Compound & Space group & Functional & Remark & Result \\
\hline
OP$_{2}$Sc$_{6}$ & P2$_{1}$/c & r2SCAN & - & unit cell volume (Z = 2) 322.7 Å³; volume per atom 17.93 Å³ \\
FeIr$_{4}$Rh$_{3}$ & C2/m & PBEsol & - & unit cell volume 217.2 Å³; number of atoms in the cell 16; volume per atom 13.57 Å³ \\
Al$_{2}$V & I4/mmm & PBEsol & not the ground state & unit cell volume 86.93 Å³; number of atoms in the cell 6; volume per atom 14.49 Å³ \\
AgAs$_{2}$NiSr & I-4m2 & PBE & - & unit cell volume (Z = 2) 204.6 Å³ \\
AlB2-type BaGa$_{2}$ & - & PET-OMat-S (machine-learned potential) & - & unit cell volume 88.40 Å³; number of formula units Z 1 \\
Li3NbS2Se2 & Cmm2 & r2SCAN & - & unit cell volume 463.8 Å³; number of formula units Z 2 \\
Li2ScTl & R-3m & r2SCAN & - & unit cell volume (hexagonal axes, Z = 6) 485.0 Å³; volume per atom 20.21 Å³ \\
Ga$_{3}$GeNb$_{12}$ & Pmmm & r2SCAN & - & unit cell volume 274.6 Å³; number of atoms in the cell 16 \\
Cs$_{2}$H$_{9}$RbZn$_{3}$ & R-3m & HSE06 & - & unit cell volume (hexagonal axes) 656.9 Å³; number of formula units Z 3 \\
B$_{5}$N$_{4}$P & I-4m2 & SOGGA & - & unit cell volume (Z = 2) 136.6 Å³; volume per atom 6.829 Å³ \\
N$_{6}$ScTa$_{3}$ & Ia-3 & r2SCAN & - & unit cell volume 937.6 Å³; number of atoms in the cell 80 \\
CdHg$_{2}$SeTe$_{2}$ & Cmc2$_{1}$ & r2SCAN & - & unit cell volume (Z = 4) 798.2 Å³ \\